Calculated properties

Formula; Symmetry; System; Method; r2SCAN energy change on adsorption of H2O without dissociation [eV]
NiPdSi2; Pmc21; (110) surface; r²SCAN; -0.49